Computed values

Formula & Symmetry & System & Method & Result & measured \\
\hline
MoP$_{2}$S$_{2}$ & P-3m1, trigonal & - & hybrid DFT (HSE06) & calculated direct band gap 1.98 eV & - \\
CaNi5 & P6/mmm & - & DFT (r2SCAN) & magnetization M 0.43 Bohr magnetons per atom & - \\
rhombohedral BiI$_{3}$ & R-3, rhombohedral & substitutional F on the I site & hybrid DFT (HSE06) & (0/2-) defect level above the top of the valence band 2.47 eV; (0/2-) defect level below the bottom of the conduction band 0.61 eV & - \\
AgGaS$_{5}$Zn$_{3}$ & P1, triclinic & - & DFT (r2SCAN) & energy above the convex hull 13 meV/atom; cohesive energy (E$_{coh}$) 3.32 eV atom⁻¹; mass per unit volume 4.36 g cm⁻³ & - \\
Cl$_{6}$LiRe & C2/m, monoclinic & - & r2SCAN+rVV10 & magnetization M 0.00 Bohr magnetons per atom & - \\
CoMgO$_{7}$P$_{2}$ & P2$_{1}$/c, monoclinic & - & r2SCAN+U shifted to the HSE06 gap & refractive index at 7° from [001] at a wavelength of 589 nm 1.66; refractive index at 589 nm nearly normal to the bc plane 1.67; index of refraction along b at a wavelength of 589 nm 1.68 & - \\
MgHg2F6 & P42/mnm & - & DFT (r2SCAN) & shortest Mg–F bond length 1.99 Å; shortest Hg–F bond length 2.26 Å & - \\
chalcopyrite CdP$_{2}$Si & - & electrons & r2SCAN with spin–orbit coupling & (PF/τ)_max (300 K, abs(S) ≥ 100 μV/K) 2.6 ×10¹⁰ W/(m K² s); (PF/τ)_max (600 K, abs(S) ≥ 100 μV/K) 26 ×10¹⁰ W/(m K² s); (PF/τ)_max (900 K, abs(S) ≥ 100 μV/K) 52 ×10¹⁰ W/(m K² s) & - \\
B3 MgTe & - & - & SOGGA11 & ε$_{s}$ 7.1 & MgTe (β, wurtzite, P63mc): static permittivity = 6.1 \\
Cs2GeSe4 & C2/m & at 300 K & r2SCAN+rVV10 & frequency ω at which the normalized cumulative κ$_{L}$ reaches 50% 21 cm⁻¹; frequency ω at which the normalized cumulative κ$_{L}$ reaches 90% 50 cm⁻¹ & - \\
Ag$_{5}$Ca$_{6}$Pt & Cmmm, orthorhombic & - & DFT (r2SCAN) & average QTAIM charge of Ca 1.34 e; average QTAIM charge of Pt -1.96 e; average QTAIM charge of Ag -1.22 e & - \\
FeLa$_{3}$Sn & Pm-3m, cubic & - & DFT (r2SCAN) & reflectance at 450 nm 50 %; reflectance at 550 nm 52 %; reflectance at 633 nm 49 %; reflectance at 650 nm 49 % & - \\
Sr3ScSn12 & P4/mmm & - & DFT (r2SCAN) & shear modulus 23.9 GPa; Young's modulus 61.5 GPa; Poisson ratio 0.29; mass per unit volume 6.57 g cm⁻³; bulk modulus 48.3 GPa; universal anisotropy index A^U 0.26 & - \\
AgNiSr$_{2}$ & Amm2, orthorhombic & - & DFT (r2SCAN) & interband ε$_{2}$ at 3 eV 7.2; interband ε$_{2}$ at 5 eV 1.5 & - \\
KORbSSeSi & P-1, triclinic & - & r2SCAN+rVV10 & O 2p orbital occupancy per atom 5.1; O 2p-band center vs. VBM (occupied states) -4.50 eV; Se 4p orbital occupancy per atom 4.9; Se 4p-band center vs. VBM (occupied states) -1.07 eV; S 3p orbital occupancy per atom 5.0; S 3p-band center vs. VBM (occupied states) -1.44 eV & - \\
Au$_{4}$Pd$_{3}$Ta & C2/m, monoclinic & - & DFT (r2SCAN) & interband ε$_{2}$ at 0.5 eV 75; interband ε$_{2}$ at 0.75 eV 49; interband ε$_{2}$ at 1 eV 34; interband ε$_{2}$ at 1.25 eV 31; interband ε$_{2}$ at 1.5 eV 31; interband ε$_{2}$ at 2 eV 27 & - \\